DFT results

## cubic AlN (space group F-43m), Al_N defect
HSE06 results
remark: further charges may be stable
(+/0) level relative to the valence band maximum: 3.63 eV
donor ionization energy (+/0): 0.93 eV
acceptor ionization energy (0/-): 3.79 eV
(0/-) level's depth below the conduction band minimum: 0.77 eV

## Rh2InCu3O6 (space group C2/m)
PBEsol results
density ρ: 6.882 g/cm³
average nearest-neighbour interatomic distance: 1.888 angstrom
lattice parameter along the a axis: 5.453 angstrom
b: 9.466 angstrom
cell parameter along the c axis: 5.971 angstrom
β angle of the conventional unit cell: 108.0 deg

## Cu2Ba3O5 (space group Immm)
r²SCAN shifted to the HSE06 gap results
n (E ∥ a, λ = 589 nm): 2.01
index of refraction for b-polarized light (589 nm): 3.50
real part of the refractive index for E ∥ c at 589 nm: 2.44

## Mo2SmTlO8 (space group P4/nnc)
r2SCAN results
bulk modulus B_0: 55 GPa

## Mn3K2Po4 (space group Ibam)
r²SCAN+rVV10 results
magnetic moment: 0.0 μB/atom

## OsRbF8 (space group P4/nmm)
r2SCAN results
distance to the convex hull: 0.0 meV atom⁻¹
cohesive energy: 3.68 eV/atom
density ρ: 5.01 g/cm³
SOC-corrected formation energy: -2.091 eV/atom

## AuCsTe (space group Pmma)
r²SCAN+rVV10 results
distance to the convex hull: 0.0 meV atom⁻¹
cohesive energy: 3.16 eV/atom
density ρ: 6.51 g/cm³
SOC-corrected formation energy: -0.774 eV/atom

## SbO(PO4) (space group C2/c), electrons
r²SCAN+SOC results
S (300 K, doping 1e+18 cm⁻³): -434 uV/K
S (300 K, doping 1e+19 cm⁻³): -242 uV/K
S (300 K, doping 1e+20 cm⁻³): -85 uV/K
S (300 K, doping 1e+21 cm⁻³): -22 uV/K

## V2FeCu5 (space group P-4m2)
PBEsol+SOC results
maximum local spin moment: 1.519 μ_B
maximum absolute local orbital moment: 0.030 μ_B

## Co2Ba2FrF9 (space group R3m)
HSE06 results
max. abs. magnetic moment per Co atom (within atomic spheres): 2.63 μ_B

## Be2PN3 (space group Cmc21)
r²SCAN+rVV10 results
mean atomic volume: 8 Å^3/atom

## ZnRu5Ta4 (space group P4/mmm)
r2SCAN results
bulk modulus B_0: 245 GPa

## VNi5Pd2 (space group Pbam)
r2SCAN results
formation energy from the elements: -0.1 eV/atom

## ZnCu2SiSe2S2 (space group Fmm2)
r2SCAN results
k²_max (thickness-shear mode): 0.2 %
maximum effective transverse piezoelectric coefficient e_31,f: 0.08 C/m²
maximum energy harvesting figure of merit: 0.1 GPa

## CsGe (space group C2/c)
r²SCAN+rVV10 results
G-modulus: 6 GPa
modulus of elasticity: 16 GPa

## Rb2GeTe3 (space group C2/m)
r²SCAN+rVV10 results
EFG V_zz (Ge): -6.49 ×10²¹ V/m²
germanium electric field gradient (EFG) asymmetry parameter: 0.70
unsigned quadrupole coupling constant (QCC) of Ge: 30.8 MHz
highest ν_NQR(Ge): 4.91 MHz